Computed values

| Crystal | Symmetry | Case | Functional | Result |
|---|---|---|---|---|
| Ag2BiSb | Pmma | 1 + 1 superlattice | mBEEF | density of states N(E) averaged over approximately E_F ± 0.4 eV 0.417 states/eV per atom |
| Sc₂Mn₃RhSi₄ | P4̄m2, no. 115 | - | DFT (r2SCAN) | Sc 3d PDOS per atom integrated over occupied states 1.9; band center ε_3d − E_F of occupied Sc states -2.22 eV; Mn 3d PDOS per atom integrated over occupied states 5.9; band center ε_3d − E_F of occupied Mn states -2.43 eV; Rh 4d PDOS per atom integrated over occupied states 8.4; band center ε_4d − E_F of occupied Rh states -3.63 eV |
| TaBr2Cl2 | Immm | - | r²SCAN+rVV10 | electron effective mass m_e* along the c direction 1.9 mₑ; m_e*[100] 2.8 mₑ; electron m* (∥ b) 4.1 mₑ |
| MnAl₂ | I4/mmm, no. 139 | double counting: fixed, bands: pbesol, kelvin: 600 | PBEsol+DMFT at 600 K with a fixed double counting | magnetic-ion contribution to the states at the poorer edge of the DMFT gap (0 if there is no gap or a wide band sets it) 0.00 % |